| formula | symmetry | case | method | result |
|---|---|---|---|---|
| Hf3NiIr2Ga2Al | Amm2 | - | r²SCAN | elastic stiffness constant C<sub>44</sub> 85.5 GPa; elastic stiffness constant C<sub>55</sub> 118 GPa; elastic stiffness constant C<sub>66</sub> 114 GPa |
| WCrBa<sub>2</sub>O<sub>6</sub> | I4/mmm, no. 139 | absolute temperature 600 K | r²SCAN+U | lattice contribution to the thermal conductivity parallel to a 2.8 W/(m K); lattice thermal conductivity κ<sub>l</sub> in the b direction 2.8 W/(m K); lattice part of the thermal conductivity along c 1.6 W/(m K) |